DFT results

Formula  Space group  Functional  Incompressibility [GPa]
tetragonal cesium beryllium bromide Cs₃BeBr₅  I4/mcm, No. 140  r²SCAN+rVV10  15
hexagonal hafnium selenide HfSe  P6̄m2, No. 187  r²SCAN  136
triclinic Mg-In-Ga compound Mg₈InGa₂  P1̄, No. 2  r²SCAN  46
tetragonal lanthanum yttrium aluminum nitride LaY₂AlN  P4/mmm, No. 123  r²SCAN  84
rhombohedral silver calcium strontium chloride Ag₂CaSrCl₆  R3, No. 146  GGA-PBEsol  38
tetragonal calcium silver aluminum silicide CaAg₄Al₈Si  P4mm, No. 99  r²SCAN  86
C12H12Br2CdN2O2  P-1  r²SCAN+rVV10  22
tetragonal Sc-Ni-Zn compound Sc₃Ni₂Zn  P4/mmm, No. 123  HISS  102